r2SCAN gives Y3CoPt (P21/c) a cell volume of 468.2 Å³ and a number of atoms in the cell of 20.
PBEsol predicts that Mn2Pb3Se2Te3 (R3m) (remark: not the ground state) has a cell volume (hexagonal axes) of 813.3 Å³, a number of formula units Z of 3 and a volume per atom of 27.11 Å³.
r²SCAN+rVV10 gives B2SeS (P2/m) a cell volume of 120.0 Å³ and a number of formula units Z of 2.
PET-OMat-S (machine-learned potential) gives Y3Sc3B2N8 (R3m) a cell volume (hexagonal axes, Z = 3) of 535.4 Å³.
r2SCAN predicts that Pd2CuAg7 (Pm) has a cell volume (Z = 1) of 162.0 Å³.
r2SCAN predicts that In2NbO3 (P21) has a cell volume of 399.1 Å³ and a number of atoms in the cell of 24.
r2SCAN gives TiW2B4 (Immm) a cell volume (Z = 2) of 133.4 Å³.
HSE06 predicts that Rb2Pt4SeS5 (Cm) has a cell volume of 601.7 Å³, a number of atoms in the cell of 24 and a volume per atom of 25.07 Å³.